formula & space group & system & method & result \\
\hline
Ga$_{2}$AlAs$_{3}$ & P$\bar{3}$m1 & using the In$_{2}$AlAs$_{3}$ cell parameters & PBEsol & electronic DOS in a window of about ±0.2 eV centered on the Fermi energy 0.585 states/eV per atom; Drude plasma energy ħω_p averaged over directions 6.691 eV; free-carrier plasma energy in the ab plane 6.684 eV; intraband plasma energy for polarisation parallel to the c axis 6.705 eV; direction-averaged resistivity scaling figure of merit (ρ$_{0λ}$) 9.186 10⁻¹⁶ Ω m²; in-plane ρλ product 9.149 10⁻¹⁶ Ω m² \\
Li$_{4}$HgAs$_{2}$ & R$\bar{3}$m & - & r²SCAN & CBM effective mass 0.48 m_0 \\